Q: What does vdW-DF3-opt2 give for an ultrathin sheet of SnZrHfS$_{6}$?
A: The ionization energy is 6.84 eV.

Task: estimate the PBEsol result for cubic double perovskite TaScBa$_{2}$O$_{6}$.
Answer: lowest optical phonon at the zone centre (negative if imaginary) 84.75 cm⁻¹, mean electronic relative permittivity 5.009, long-wavelength refractive index (mean over directions) 2.238 and birefringence (extraordinary less ordinary index) 0.000

Task: estimate the HSE06+D3 result for monoclinic RhInBr$_{6}$ (C2).
Answer: computed smallest direct gap 3.199 eV

Task: estimate the PBEsol+U result for rhombohedral Cd$_{3}$MgSTe$_{3}$ (R3m).
Answer: hole mass (harmonic mean over directions) 0.188 m_e

Task: estimate the SG4 result for triclinic RuSn$_{4}$P$_{4}$ (P1).
Answer: mean electron mass 0.23 m_e

Task: estimate the r2SCAN+rVV10 shifted to the HSE06 gap result for rhombohedral CaSrTeSe (R3m).
Answer: computed onset above band gap 0.85 eV, onset of direct absorption at 10 per μm 3.54 eV, direct absorption at 589 nm 0.00 per μm and efficiency of an ideal solar cell 0.5 μm thick by direct absorption 1.7 %

Q: What does HSE06 give for tetragonal CaSr$_{2}$As$_{2}$ (I-42d)?
A: The computed band gap is 0.65 eV.

Task: estimate the r2SCAN result for chlorine at the oxygen position (Cl$_{O}$) in glassy HfO$_{2}$ (site-to-site average) (remark: the same calculation in HSE06 failed its lab check; a learned potential made the glass).
Answer: transition level above valence band (+1/0) 3.93 eV, transition level above valence band (0/-1) 3.81 eV and transition level above valence band (+1/-1) 3.87 eV